Computed values

TiWRh6 (P-6m2) by r2SCAN => Fermi-level density of states 0.63 per eV per atom
fcc cobalt(110) on an orthorhombic lanthanum yttrium oxide (001) substrate by r2SCAN+rVV10 => closest atomic contact across the interface 1.99 Å
Al2Au4Mn (I4/mmm, #139) by r2SCAN => shortest Au–Al distance 2.70 Å, shortest Mn–Au distance 2.70 Å
As3In4Sb (R3m, #160), (0001)-plane biaxial strain: -1.5%, cell clamped out of plane by GFN1-xTB (tight binding) => lowest optical phonon frequency at Γ (imaginary shown as negative) -28.11 cm^-1
Ru4VZr5 (P4/mmm, #123) by SevenNet-0 (machine-learned potential) (remark: not the ground state) => Hill shear modulus 26.21 GPa, Hill Young's modulus EH 74.79 GPa, elastic constant C11 209.7 GPa, elastic constant C12 150.8 GPa, elastic constant C13 150.1 GPa, elastic constant C33 208.4 GPa
CaMoON2 (P1) by HSE06 => calculated energy gap 1.7 eV
Ca2C (Fm-3m) by sX-LDA => calculated minimum direct energy gap 0.529 eV
KAlF4 (P21/m), holes by r2SCAN + spin-orbit coupling (remark: The holes are so heavy that they may hop rather than move in bands, which the calculation assumes) => thermopower at 600 K for a doping level of 1e+18 cm⁻³ 841 uV/K, thermopower at 600 K for a doping level of 1e+19 cm⁻³ 643 uV/K, thermopower at 600 K for a doping level of 1e+20 cm⁻³ 444 uV/K, thermopower at 600 K for a doping level of 1e+21 cm⁻³ 244 uV/K
BaO8SeV2 (Pnma, #62) by vdW-DF2 => formation energy from the elements -2.4 eV/atom
NbO4Zr (C2/m, #12) by r2SCAN => total magnetic moment per atom 0.0 Bohr magnetons per atom
rutile GeO2 (P42/mnm, #136), interstitial Li by HSE06 => trap level Et − Ev (+1/0) 3.71 eV, trap depth Ec − Et (+1/0) 0.02 eV
O1-NiO2 (P-3m1), holes by r2SCAN+U + spin-orbit coupling (remark: The undoped crystal's own electrons and holes change the coefficient by 10 μV/K or more up to 10¹⁸ per cm³ at 900 K, and the second set's often at heavier doping and lower temperature too. Those values hang on the gap, and on giving electrons and holes the same relaxation time. HSE06 gives these bands a gap of 2.48 eV) => maximum PF/τ at 300 K 35 ×10¹⁰ W/(m K² s), maximum PF/τ at 600 K 61 ×10¹⁰ W/(m K² s), maximum PF/τ at 900 K 77 ×10¹⁰ W/(m K² s)
HfS2 (P63/mmc, #194) by r2SCAN+rVV10 shifted to the HSE06 gap => calculated E_onset − Eg 0.74 eV, direct absorption edge (α = 10 μm⁻¹) 2.96 eV, linear absorption coefficient (direct transitions, 589 nm) 0.00 per μm, ideal PCE at 0.5 μm absorber thickness (direct transitions only) 6.8 %
BaNaO9P3 (P212121, #19), for T = 600 K by r2SCAN => phonon frequency at which cumulative κ_lat reaches 50% of the total 36 cm^-1
CsHoS2 (R-3m) by r2SCAN+rVV10 => electron occupation of the 5p subshell per cesium atom 5.9, occupied Cs 5p band center relative to the valence band maximum -8.04 eV, electron occupation of the 5d subshell per holmium atom 1.8, electron occupation of the 3p subshell per sulfur atom 4.9, occupied S 3p band center relative to the valence band maximum -1.43 eV
BiMoNaO8S (I-4, #82) by r2SCAN => modulus of the bismuth nuclear quadrupole coupling e²Qq/h 219 MHz, frequency of the uppermost Bi NQR line 36.4 MHz, principal EFG component Vzz at the Mo site 5.14 ×10²¹ V/m², asymmetry parameter of the electric field gradient at Mo 0.00, modulus of the molybdenum nuclear quadrupole coupling e²Qq/h 2.73 MHz, frequency of the uppermost Mo NQR line 0.820 MHz